Computed values

[r²SCAN] Mn7AuN2 [P4/mmm]: net spin moment = 1.69 μ_B/atom
[r2SCAN+U] Ca2MoO4 [Pbca]: net spin moment = 0.00 μ_B/atom
[r2SCAN+rVV10] CsHgPuSe3 [Cmcm, orthorhombic]: net spin moment = 0.83 μ_B/atom
[r2SCAN+U] spherocobaltite (CoCO3): net spin moment = 0.00 μ_B/atom
[r²SCAN] Eu3Dy2Si3 [C2/m, monoclinic] (remark: 4f moments left out; the magnetic order is undecided): net spin moment = 2.76 μ_B/atom
[r²SCAN] Rb2GdGaSi4O12 [C2/c]: net spin moment = 0.00 μ_B/atom
[BEEF-vdW] Sc3Co2Pd [P4/mmm, tetragonal], (110) surface plane, 8.9 Å film: net spin moment = 0.09 μ_B/atom
[r²SCAN] MnIrPt6 [I4/mmm], -1.2% biaxial strain in the (001) plane: net spin moment = 0.00 μ_B/atom
[r²SCAN] Ta2BC [Cmcm]: net spin moment = 0.00 μ_B/atom
[r²SCAN] Ni3Rh4Ir [C2/m]: net spin moment = 0.60 μ_B/atom
[GGA-PBEsol] Pd4Co5 [I4/mmm, tetragonal], spins ferromagnetic: net spin moment = 1.17 μ_B/atom
[DFT-LDA] TiCo5 [Cm, monoclinic]: net spin moment = 0.76 μ_B/atom
[r2SCAN+rVV10] K3As [P63cm, hexagonal]: net spin moment = 0.00 μ_B/atom
[r2SCAN+rVV10] Rb3Pu2HfS6 [C2/m, monoclinic]: net spin moment = 0.92 μ_B/atom
[GGA-PBEsol] NbAu2Co [P4/mmm, tetragonal], on the lattice of NbIr2Co: net spin moment = 0.00 μ_B/atom
[r2SCAN+U] Sr3CaCu4O8 [Pmmm, orthorhombic]: net spin moment = 0.00 μ_B/atom